First-principles data

r2SCAN+rVV10 run on KTbGeS4 in P21, #4, T = 300 K finished: frequency ω at which the normalized cumulative κL reaches 50% = 33 cm^-1, frequency ω at which the normalized cumulative κL reaches 90% = 92 cm^-1
r2SCAN+rVV10 run on MgZnTeSe in R3m, #160, T = 300 K finished: frequency ω at which the normalized cumulative κL reaches 50% = 39 cm^-1, frequency ω at which the normalized cumulative κL reaches 90% = 89 cm^-1
r2SCAN+rVV10 run on Rb2Ba6Sb5HO in I4/mcm, at 300 K finished: frequency ω at which the normalized cumulative κL reaches 50% = 30 cm^-1, frequency ω at which the normalized cumulative κL reaches 90% = 77 cm^-1
r²SCAN run on Si7C in P-43m, #215, T = 300 K finished: frequency ω at which the normalized cumulative κL reaches 50% = 114 cm^-1, frequency ω at which the normalized cumulative κL reaches 90% = 211 cm^-1
r2SCAN+U run on niobium vanadium oxide (NbV2O6) in P1, #1, T = 600 K finished: frequency ω at which the normalized cumulative κL reaches 50% = 80 cm^-1, frequency ω at which the normalized cumulative κL reaches 90% = 292 cm^-1
r²SCAN run on Sc2SeS2 in Immm, #71, T = 600 K finished: frequency ω at which the normalized cumulative κL reaches 50% = 69 cm^-1, frequency ω at which the normalized cumulative κL reaches 90% = 184 cm^-1
r2SCAN+U run on Fe3Ge2O8 in P21/c, at 600 K finished: frequency ω at which the normalized cumulative κL reaches 50% = 58 cm^-1, frequency ω at which the normalized cumulative κL reaches 90% = 124 cm^-1
r2SCAN+U run on magnesium cobalt palladium oxide (MgCoPdO4) in Imma, #74, T = 600 K finished: frequency ω at which the normalized cumulative κL reaches 50% = 71 cm^-1, frequency ω at which the normalized cumulative κL reaches 90% = 172 cm^-1
r²SCAN run on calcium palladium niobium oxide (Ca2PdNbO6) in P21/m, #11, T = 300 K finished: frequency ω at which the normalized cumulative κL reaches 50% = 76 cm^-1, frequency ω at which the normalized cumulative κL reaches 90% = 232 cm^-1
r2SCAN+U run on La2Ni2O5 in P42/m, at 600 K finished: frequency ω at which the normalized cumulative κL reaches 50% = 60 cm^-1, frequency ω at which the normalized cumulative κL reaches 90% = 251 cm^-1
r²SCAN run on Na5Er4Si4O16F in I-4, #82, T = 300 K finished: frequency ω at which the normalized cumulative κL reaches 50% = 54 cm^-1, frequency ω at which the normalized cumulative κL reaches 90% = 196 cm^-1
r²SCAN run on B20 NiSi, T = 600 K finished: frequency ω at which the normalized cumulative κL reaches 50% = 86 cm^-1, frequency ω at which the normalized cumulative κL reaches 90% = 170 cm^-1
r²SCAN run on ZrOSe in P213, at 300 K finished: frequency ω at which the normalized cumulative κL reaches 50% = 63 cm^-1, frequency ω at which the normalized cumulative κL reaches 90% = 141 cm^-1
r²SCAN run on zirconium telluride (Zr3Te) in I-4, #82, T = 600 K finished: frequency ω at which the normalized cumulative κL reaches 50% = 41 cm^-1, frequency ω at which the normalized cumulative κL reaches 90% = 115 cm^-1
r²SCAN run on calcium fluoride (CaF2) in Fm-3m, #225, T = 300 K finished: frequency ω at which the normalized cumulative κL reaches 50% = 135 cm^-1, frequency ω at which the normalized cumulative κL reaches 90% = 273 cm^-1
r²SCAN run on Er2OS2 in P21/c, at 600 K finished: frequency ω at which the normalized cumulative κL reaches 50% = 44 cm^-1, frequency ω at which the normalized cumulative κL reaches 90% = 137 cm^-1
r²SCAN run on aluminogermanate sodalite Li4Al3Ge3O12Cl, T = 300 K finished: frequency ω at which the normalized cumulative κL reaches 50% = 46 cm^-1, frequency ω at which the normalized cumulative κL reaches 90% = 92 cm^-1
r2SCAN+rVV10 run on ZrGeTe4 in Cmc21, #36, T = 300 K finished: frequency ω at which the normalized cumulative κL reaches 50% = 36 cm^-1, frequency ω at which the normalized cumulative κL reaches 90% = 71 cm^-1
r²SCAN run on inverse spinel Zn2SnO4 in Imma, #74, T = 600 K finished: frequency ω at which the normalized cumulative κL reaches 50% = 57 cm^-1, frequency ω at which the normalized cumulative κL reaches 90% = 164 cm^-1
r²SCAN run on calcium gallium sulfide (CaGa2S4) in Cccm, #66, T = 300 K finished: frequency ω at which the normalized cumulative κL reaches 50% = 59 cm^-1, frequency ω at which the normalized cumulative κL reaches 90% = 161 cm^-1
r²SCAN run on silver gallium aluminum oxide (Ag2GaAlO4) in I-4, #82, T = 300 K finished: frequency ω at which the normalized cumulative κL reaches 50% = 58 cm^-1, frequency ω at which the normalized cumulative κL reaches 90% = 262 cm^-1
r²SCAN run on CaZnGe2O6 in C2/c, at 300 K finished: frequency ω at which the normalized cumulative κL reaches 50% = 57 cm^-1, frequency ω at which the normalized cumulative κL reaches 90% = 172 cm^-1
r2SCAN+rVV10 run on chromium tin selenide (CrSnSe3) in P21/m, #11, T = 600 K finished: frequency ω at which the normalized cumulative κL reaches 50% = 35 cm^-1, frequency ω at which the normalized cumulative κL reaches 90% = 96 cm^-1
r²SCAN run on rubidium neodymium oxide (RbNdO2) in R-3m, #166, T = 600 K finished: frequency ω at which the normalized cumulative κL reaches 50% = 82 cm^-1, frequency ω at which the normalized cumulative κL reaches 90% = 174 cm^-1